| compound | symmetry | system | theory | cubic force at classical thermal amplitudes (% of harmonic) | four-phonon percentage of the total scattering rate of heat-carrying phonons | percentage of κ_lat carried by phonon coherences |
|---|---|---|---|---|---|---|
| MgMo2O5 | Cmcm, #63 | temperature: 600 K | r2SCAN+U | 21 | 24 | 20 |